Calculated properties

formula	space group	system	theory	phonon thermal conductivity along c at 300 K from Boltzmann transport calculations with the HSE06 hybrid functional [W/(m·K)]
Ga2Al2Sb2O9	Pbam, orthorhombic	temperature: 300	HSE06 hybrid DFT	11.47
CuTaO3	C2/m, monoclinic	temperature: 300	HSE06 hybrid DFT	4.74
LiCu2TaS4	P-42m	temperature: 300	HSE06 hybrid DFT	1.89
MgZn3O4	Pm-3m, cubic	temperature: 300	HSE06 hybrid DFT	12.43